Computed values

* orthorhombic La3Ga2Ge3 (Cmcm): r2SCAN meta-GGA n(Ga 4p) per atom summed over filled states 1.9, Ga 4p-band center vs. E_F (occupied states) -2.68 eV, n(Ge 4s) per atom summed over filled states 1.3, Ge 4s-band center vs. E_F (occupied states) -8.24 eV, n(Ge 4p) per atom summed over filled states 2.7, Ge 4p-band center vs. E_F (occupied states) -2.61 eV
* Y2Ge3N4 (P-421m): HSE06 hybrid DFT calculated band gap E_g 1.71 eV
* tetragonal Zr4RuIr3 (I4/mmm): r2SCAN meta-GGA reflectivity for light of wavelength 450 nm 44 %, reflectivity for light of wavelength 550 nm 48 %, reflectivity for light of wavelength 633 nm 55 %, reflectivity for light of wavelength 650 nm 56 %
* tetragonal AgBiF4 (I41/amd): HSE06 hybrid DFT calculated band gap E_g 4.92 eV
* orthorhombic CsSnI4 (Cmcm): r²SCAN+rVV10 N(E_F) including spin-orbit coupling 0.25 per eV per atom
* cubic antiperovskite Ni3ZnN: r2SCAN meta-GGA bare intraband plasma frequency ħω_p 3.73 eV, lowest-energy plasmon 13.65 eV, solar-weighted absorptance of an optically thick sample 52 %, daylight transmission at 10 nm thickness 42 %, average imaginary part of the interband relative permittivity (800–2500 nm) 18
* A-site-ordered perovskite TmCu3Fe4O12 (Im-3): HSE06 hybrid DFT (remark: 4f levels left out) calculated E_g (direct) 2.03 eV
* orthorhombic BaZn2O3 (Immm), (010) face, outermost layer BaZn2O3, subsurface BaZn2O3, from the bulk band edges: r2SCAN meta-GGA surface ionization potential 4.47 eV
* UCoAs2 (P4/nmm): r2SCAN meta-GGA reflectivity for light of wavelength 450 nm 51 %, reflectivity for light of wavelength 550 nm 48 %, reflectivity for light of wavelength 633 nm 53 %, reflectivity for light of wavelength 650 nm 54 %
* orthorhombic La4Rh3Ge (Pmm2): r2SCAN meta-GGA B_0 75 GPa
* tetragonal LiBe2GaTe4 (I-42m), temperature: 300: Boltzmann equation in PET-MAD, on a structure that the potential relaxed and DFT didn't direction-averaged lattice thermal conductivity at room temperature from the phonon BTE with a machine-learning interatomic potential 14.71 W m⁻¹ K⁻¹, phonon thermal conductivity in the direction of highest conductivity at room temperature from Boltzmann transport calculations with an ML potential 15.94 W m⁻¹ K⁻¹, Boltzmann-transport lattice thermal conductivity κ_l along the poorest-conducting direction at room temperature from a machine-learned force field 14.09 W m⁻¹ K⁻¹, highest-to-lowest directional ratio of lattice thermal conductivity κ_l at room temperature obtained by solving the BTE with a machine learning potential (MLP) 1.13, orientation-averaged phonon thermal conductivity at room temperature excluding phonon-isotope scattering (BTE with MLIP force constants) 15.97 W m⁻¹ K⁻¹, average fractional linewidth Γ/ω at room temperature from the phonon BTE with an ML potential 0.69 %
* Ca3V2O3S4 (P63): r2SCAN meta-GGA mean atoms-in-molecules (AIM) basin volume for Ca 13.1 Å³, mean atoms-in-molecules (AIM) basin volume for V 8.5 Å³, mean atoms-in-molecules (AIM) basin volume for O 15.4 Å³, mean atoms-in-molecules (AIM) basin volume for S 27.9 Å³
* CuAu-ordered GaAlAs2 (P-4m2), electrons: r²SCAN+SOC maximum S²σ/τ at room temperature for abs(S) ≥ 100 μV/K 4.6 ×10¹⁰ W/(m K² s), maximum S²σ/τ at 600 K for abs(S) ≥ 100 μV/K 29 ×10¹⁰ W/(m K² s)
* Zr2CBr2 MXene: r2SCAN meta-GGA cell volume per atom 20.8 A^3/atom
* trigonal TaWSSe3 (P-3m1): MN12-SX average DOS within approximately ±0.4 eV of the Fermi level 0.264 states/eV per atom
* SbNO (Cc): rev-vdW-DF2 cell volume per atom 19.7 A^3/atom
* monoclinic Sr2MgWO6 (strontium magnesium tungstate) (P21/c), (001) face: r2SCAN meta-GGA specific surface energy 1.33 J/m²
* tetragonal Al3B2Sb5 (I-4m2): r2SCAN meta-GGA unit cell dimension a 4.082 Å, unit-cell parameter c 29.65 Å, ρ_calc 4.782 g/cm3, average distance from each atom to its closest neighbor 2.501 Å
* tetragonal VNb2W3 (P4/mmm): r2SCAN meta-GGA ρ_calc 13.61 g/cm3, average distance from each atom to its closest neighbor 2.737 Å, unit cell dimension a 3.180 Å, unit-cell parameter c 9.512 Å, mean distance d_avg of the 8 nearest atoms from the V site 2.700 Å
* tetragonal PdPt5Cu2 (I4/mmm): PET-OMat-S (machine-learned potential) B_0 208 GPa
* tetragonal Ba3SiO5 (tribarium silicate) (I4/mcm), Ho dopant on a Ba site, 8h site at (0.18, 0.68, 0), under the most favorable growth conditions for the defect: r²SCAN with HSE06 band edges (remark: further charges may be stable) formation energy at the VBM for charge state +1 -2.05 eV
* cubic Fr2KGdBr6 (Fm-3m): r²SCAN+rVV10 shifted to the HSE06 gap threshold energy for direct absorption of 10 per micrometer 6.54 eV, direct absorption coefficient at 589 nm 0.00 per μm, ideal solar cell efficiency for a 0.5 μm thick absorber with direct absorption only 0.0 %
* Ag4SiO4 (P42/n): r2SCAN meta-GGA average energy of the polar longitudinal-optic modes 35 meV
* tetragonal Pd2AgAl (P4/mmm): r2SCAN meta-GGA ρ_calc 9.586 g/cm3, average distance from each atom to its closest neighbor 2.647 Å, unit cell dimension a 2.917 Å, unit-cell parameter c 7.080 Å, mean interatomic distance between aluminum and its 12 nearest neighbouring atoms 2.686 Å
* tetragonal La2Co3NiAs4 (P-4m2): r2SCAN meta-GGA B_0 126 GPa
* monoclinic Ba2Ir3SbO12 (C2): r²SCAN shifted to the HSE06 gap calculated blueshift of the absorption onset from the bandgap 0.12 eV, threshold energy for direct absorption of 10 per micrometer 1.54 eV, direct absorption coefficient at 589 nm 49 per μm, ideal solar cell efficiency for a 0.5 μm thick absorber with direct absorption only 29.9 %
* film of orthorhombic Pt2Ge3(100) on trigonal SrMg2N2(0001): r²SCAN+rVV10 shortest nearest-neighbor distance across the interface 2.16 Å, interface dipole (ID) 1.75 eV
* 4H-silicon carbide, F interstitial paired with a C interstitial: r2SCAN meta-GGA (remark: the host may rearrange around C_i–F_i(+1)) association energy (energy cost of separating the pair) for (C_i-F_i) (q = +1) formed from C_i (q = +2) + F_i (q = -1) 2.04 eV
* cubic Si4C3Ge (P-43m), biaxial ε_∥ = -1.5%, (001) plane: r²SCAN+D3(BJ) calculated band gap E_g 0.00 eV
* orthorhombic Ba3Sr4O7 (Immm), valence-band holes: r²SCAN+SOC thermopower at room temperature for a doping level of 1e+18 cm⁻³ 616 μV K⁻¹, thermopower at room temperature for a doping level of 1e+19 cm⁻³ 419 μV K⁻¹, thermopower at room temperature for a doping level of 1e+20 cm⁻³ 232 μV K⁻¹, thermopower at room temperature for a doping level of 1e+21 cm⁻³ 125 μV K⁻¹
* monoclinic Ba2SrCaO4 (P2/m), [100]–[010] shear strain: +3.6%: r2SCAN meta-GGA elastic strain energy 3.242 meV per atom, shear stress 1.580 GPa
* trigonal BaTbIO6 (P312): r²SCAN shifted to the HSE06 gap (remark: 4f levels left out) threshold energy for direct absorption of 1 per micrometer 4.94 eV, calculated blueshift of the absorption onset from the bandgap 0.86 eV, threshold energy for direct absorption of 10 per micrometer 5.35 eV, direct absorption coefficient at 589 nm 0.00 per μm, ideal solar cell efficiency for a 0.5 μm thick absorber with direct absorption only 0.0 %